Ti-Cu-Zn compound TiCu2Zn in F-43m, #216; GGA-PBEsol; density of states within about 0.2 eV of the Fermi level 0.423 states/eV per atom; mean Fermi velocity 3.857 10⁵ m/s; shear modulus (Hill average) 52.71 GPa; Young's modulus (Hill average) 141.3 GPa; elastic constant C11 170.0 GPa; elastic constant C12 135.9 GPa
RbCs2Sb2Cl9 in P-3m1, #164; r2SCAN+rVV10; mean electron mass 0.79 electron masses
AgSbS in C2/m, at 4.5 GPa; PET-MAD-S 1.6+D3(BJ) (machine-learned potential); lowest optical phonon at the zone centre (negative if imaginary) 45.91 cm⁻¹
tungsten oxide WO3 in P-421m, #113, S_O center, 4e (0.24, 0.74, 0.51), under optimal growth conditions for forming this defect; r2SCAN with HSE06 band edges (remark: further charges may be stable; The perfect crystal gains by a distortion that a defect or a carrier set off in another calculation, so it is probably unstable at 0 K, and these numbers are for the undistorted form); formation energy with Fermi level at valence band top (charge +4) -6.65 eV; formation energy with Fermi level at valence band top (charge +2) -2.20 eV; formation energy with Fermi level at valence band top (charge +1) -0.36 eV; formation energy with Fermi level at valence band top (charge 0) 1.53 eV
pyroxene-type GaBiO3; r2SCAN+rVV10; density 7.91 g/cm³; energy above competing phases 16 meV/atom; cohesive energy 4.53 eV/atom
2H-WS2; MN12-SX; calculated smallest direct gap 2.384 eV [experiment: smallest direct gap = 2.0 eV (300 K, A exciton transition energy, exciton binding not added)]
Pt(001)/baddeleyite-structured HfO2(001) stack; r2SCAN+rVV10 (remark: this method failed a lab check: a work of adhesion's change between two substrates); work of separation 1.52 J/m²; work of adhesion (at most twice the metal's surface energy) 1.52 J/m²; contact angle 113 degrees
single-layer MoSe2 in contact with Co(10-10); r2SCAN+rVV10 with HSE06 band edges (remark: this method failed a lab check: a barrier's change between two contacts, against spectra); electron barrier 0.719 eV; hole barrier 1.086 eV
Tl(0001)/GaN(10−10) stack; r2SCAN+rVV10; spacing 2.51 Å
Al2CTe in I-42d, #122; r2SCAN with spin–orbit coupling (remark: The undoped crystal's own electrons and holes change the coefficient by 10 μV/K or more up to 10¹⁸ per cm³ at 900 K, and the second set's often at heavier doping and lower temperature too. Those values hang on the gap, and on giving electrons and holes the same relaxation time. r2SCAN usually makes a gap too narrow. HSE06 gives these bands a gap of 1.26 eV); undoped Seebeck coefficient (a, 600 K) -508 μV/K; undoped Seebeck coefficient (a, 900 K) -336 μV/K; undoped Seebeck coefficient (c, 600 K) -133 μV/K; undoped Seebeck coefficient (c, 900 K) -70 μV/K
CoSi2(111) (Fm-3m)/CaMg2Bi2(0001) (P-3m1); r2SCAN+rVV10 (remark: this method failed a lab check: work of separation); work of separation 1.18 J/m²
Bi4Te5Se in C2/m, #12, free carriers (electrons); r2SCAN with spin–orbit coupling (remark: The undoped crystal's own electrons and holes change the coefficient by 10 μV/K or more up to 10²⁰ per cm³ at 300 K, up to 10²⁰ at 600 K and up to 10²¹ at 900 K, and the second set's often at heavier doping and lower temperature too. Those values hang on the overlap, and on giving electrons and holes the same relaxation time. r2SCAN can close a real gap. HSE06 gives these bands no gap); highest power factor over relaxation time (300 K) 5.7 ×10¹⁰ W/(m K² s); highest power factor over relaxation time (600 K) 20 ×10¹⁰ W/(m K² s); highest power factor over relaxation time (900 K) 33 ×10¹⁰ W/(m K² s)
tantalum titanium carbide TaTiC in Cm, #8, same cell size and shape as TaVC; GGA-PBEsol; electron-phonon coupling constant λ 0.508; electrons' mean free path at 300 K 2.555 nm
P42/ncm AuBr(001) on F-43m GaAs(100), fit 2; r2SCAN+rVV10 with HSE06 band edges; valence offset (film less substrate) -1.58 eV; conduction offset (film less substrate) -0.381 eV
Zn(0001)/N-ended Ta2N(0001) stack; r2SCAN+rVV10; work of separation 0.96 J/m²; work of adhesion (at most twice the metal's surface energy) 0.96 J/m²; spacing 2.35 Å
mercury bromide HgBr2 in Cmc21, #36; r2SCAN+rVV10; distance to the next valence band 0.00 eV
bismuth aluminum fluoride BiAlF6 in R-3, #148; r²SCAN; gap slope with pressure -18.7 meV/GPa; calculated gap slope with log volume 0.35 eV; calculated least direct gap slope with log volume 0.35 eV; hydrostatic bulk modulus 18.6 GPa
AuNaHPS4 in P1, #1; r²SCAN; hole mass (harmonic mean over directions) 1.917 m_e; highest zone-centre vibration of the computed cell 2573 cm⁻¹
BaRb2P2O6 in C2/m, #12; r2SCAN shifted to the HSE06 gap; refractive index at long wavelengths 1.64; electronic permittivity 2.70; refractive index at 589 nm 1.66; birefringence at long wavelengths 0.003; birefringence at 589 nm 0.004; Abbe number 56
Hf-Fe-Co compound HfFeCo4 in F-43m, #216; r²SCAN; elastic constant (C11) 250 GPa; elastic constant (C12) 160 GPa; elastic constant (C44) 110 GPa
In3Rh6AsS4 in P2, #3; HSE; calculated band gap 0.00 eV
Na3Mg2RhO6 in C2/m; r²SCAN; calculated band gap 0.08 eV
CoAsS in P213, at 600 K; r²SCAN; cubic forces at classical thermal displacements percent of harmonic 16; four phonon percent of heat carrying phonons scattering 5; tunnelling percent of conductivity 1
Hf-Cr-Sn compound Hf6CrSn2 in P-62m, #189, +3.6% isotropic strain within the (10-10) plane; r2SCAN+rVV10; reflectance at 589 nm 49.33 %; refractive index at 589 nm 3.304; extinction coefficient at 589 nm 2.749; refractive index at 193 nm 1.675; extinction coefficient at 193 nm 2.143
SrMg2As2(0001) (P-3m1) on top of BaTiO3(010) (Amm2); r2SCAN+rVV10 with HSE06 band edges; valence offset (film less substrate) 3.09 eV; conduction offset (film less substrate) 1.44 eV
C8H10BrN3O2 in Cc, #9; r2SCAN+rVV10; hole mass (at 19° from the normal to the ab plane) 4.0 m_e; hole mass (at 19° from a) 8.1 m_e
V2FeCaBa2F14 in C2/c, #15; r2SCAN+U; quadrupole coupling size (Ca) 2.65 MHz; highest NQR line (Ca) 0.506 MHz; field gradient Vzz (Fe) 13.7 ×10²¹ V/m²; field gradient's asymmetry (Fe) 0.41; field gradient Vzz (V) 7.71 ×10²¹ V/m²; field gradient's asymmetry (V) 0.57
LaMg2AuSn in I4mm; r²SCAN; nearest neighbours (Mg–Au) 2.71 Å; nearest neighbours (Au–Sn) 2.73 Å; nearest neighbours (La–Sn) 3.38 Å
Sc-Zr-In compound ScZrIn6 in P4/mmm, #123; r²SCAN; width of hyperbolic range 0.00 eV; mean interband ε2 from 800 to 2500 nm 31
La2GeWO8 in I-4; r²SCAN (remark: signs depend on the cell's orientation); second-harmonic coefficient (d14) 3.12 pm/V; second-harmonic coefficient (d31) 0.27 pm/V
Bi2Se2S in Pnma, F on Se's site, site 4c at 0.22 0.25 0.3; HSE; transition level above valence band (+1/0) 1.54 eV; transition level below conduction band (+1/0) 0.00 eV
Ba-Ir-Ag compound Ba4IrAg2 in C2/m, #12; r²SCAN; nearest neighbours (Ag–Ag) 2.87 Å; nearest neighbours (Ba–Ir) 3.00 Å